Calculated properties

According to MACE-MPA-0 (machine-learned potential), ScAu2 (I4/mmm) has a unit cell volume of 112.9 Å³, a number of formula units Z of 2 and a volume per atom of 18.82 Å³.

According to PBEsol, InGa3Al4P6As2 (Pm) has a conventional cell volume of 344.1 Å³ and a number of atoms in the cell of 16.

At the PBEsol level, Fe2CoNi (P-6m2) shows a volume of the unit cell (4 atoms) of 42.29 Å³ and a volume per atom of 10.57 Å³.

At the PET-OMat-S (machine-learned potential) level, Be12Fe (I4/mmm) shows a volume of the unit cell (Z = 2) of 208.1 Å³.